First-principles data

r²SCAN gives ZrEuS₃ in Pnma (remark: may be too low, without LO-TO splitting) a largest phonon frequency in the Brillouin zone of 398 1/cm.

r²SCAN+rVV10 predicts that MgPTe₃ in C2/m has a largest phonon frequency in the Brillouin zone of 417 1/cm, an arithmetic mean of the phonon frequencies of 162 1/cm, a Debye temperature from the mean lattice vibrational frequency of 310 K, a width of the largest phonon bandgap of 68 1/cm, a ZPVE of 30.0 meV per atom and a specific heat at constant volume at 298 K of 0.265 J g⁻¹ K⁻¹.

r²SCAN+rVV10 gives VCuCaTe₃ in P2₁/m a largest phonon frequency in the Brillouin zone of 213 1/cm, an arithmetic mean of the phonon frequencies of 123 1/cm, a Debye temperature from the mean lattice vibrational frequency of 235 K, a width of the largest phonon bandgap of 0 1/cm, a ZPVE of 22.8 meV per atom and a specific heat at constant volume at 298 K of 0.269 J g⁻¹ K⁻¹.

r²SCAN+U+rVV10 gives Fe(H₂PO₄)₂·2H₂O in P2₁/c a largest phonon frequency in the Brillouin zone of 3418 1/cm, a highest long-wavelength LO phonon frequency ωLO of 3418 1/cm, an arithmetic mean of the phonon frequencies of 929 1/cm, a Debye temperature from the mean lattice vibrational frequency of 1781 K, a width of the largest phonon bandgap of 1026 1/cm and a ZPVE of 172.7 meV per atom.

r²SCAN+U predicts that Ni₉O₁₀ in P1̄ has a largest phonon frequency in the Brillouin zone of 596 1/cm, a highest long-wavelength LO phonon frequency ωLO of 580 1/cm, an arithmetic mean of the phonon frequencies of 342 1/cm, a Debye temperature from the mean lattice vibrational frequency of 656 K, a width of the largest phonon bandgap of 9 1/cm and a ZPVE of 63.6 meV per atom.

r²SCAN predicts that MoPt2-type Pt₂V in Immm has a largest phonon frequency in the Brillouin zone of 274 1/cm, an arithmetic mean of the phonon frequencies of 154 1/cm, a Debye temperature from the mean lattice vibrational frequency of 296 K, a width of the largest phonon bandgap of 0 1/cm, a ZPVE of 28.7 meV per atom and a specific heat at constant volume at 298 K of 0.161 J g⁻¹ K⁻¹.

r²SCAN gives Ta₃Ge in I4̄ a largest phonon frequency in the Brillouin zone of 279 1/cm, an arithmetic mean of the phonon frequencies of 152 1/cm, a Debye temperature from the mean lattice vibrational frequency of 291 K, a width of the largest phonon bandgap of 33 1/cm, a ZPVE of 28.2 meV per atom and a specific heat at constant volume at 298 K of 0.154 J g⁻¹ K⁻¹.

r²SCAN predicts that Pr₄Si₃S₁₂ in R3c has a largest phonon frequency in the Brillouin zone of 568 1/cm, a highest long-wavelength LO phonon frequency ωLO of 568 1/cm, an arithmetic mean of the phonon frequencies of 238 1/cm, a Debye temperature from the mean lattice vibrational frequency of 456 K, a width of the largest phonon bandgap of 95 1/cm and a ZPVE of 44.2 meV per atom.

r²SCAN+rVV10 predicts that BaCa2SbP in P4mm has a largest phonon frequency in the Brillouin zone of 351 1/cm, a highest long-wavelength LO phonon frequency ωLO of 351 1/cm, an arithmetic mean of the phonon frequencies of 146 1/cm, a Debye temperature from the mean lattice vibrational frequency of 280 K, a width of the largest phonon bandgap of 0 1/cm and a ZPVE of 27.2 meV per atom.

r²SCAN+rVV10 gives La₄Te₃S₄ in C2/m a largest phonon frequency in the Brillouin zone of 304 1/cm and a highest long-wavelength LO phonon frequency ωLO of 301 1/cm.